Computed values

Formula & Functional & Remark & Phonon entropy at 300 K [k_B per atom] & Vibrational zero-point energy [meV per atom] \\
\hline
FeNiCoB metallic glass (atomic ratio Fe:Ni:Co:B = 52:24:12:12) & DFT (r2SCAN) & a learned potential made the glass; some cells are partly ordered & 3.26 & 43.4 \\
a-Ti$_{13.7}$Nb$_{9.2}$Si$_{8.9}$O$_{68.2}$ & r2SCAN+rVV10 & a learned potential made the glass & 2.04 & 82.1 \\
a-Zn$_{25.7}$In$_{13.1}$Ga$_{6.3}$O$_{54.9}$ & r2SCAN+rVV10 & a learned potential made the glass & 2.73 & 59.9 \\
a-Hf–Al–La–Si–O–N (17 at.% Hf, 16.2 at.% Al, 1.8 at.% La, 1.8 at.% Si, 60 at.% O and 3.2 at.% N) & r2SCAN+rVV10 & a learned potential made the glass & 2.09 & 78.3 \\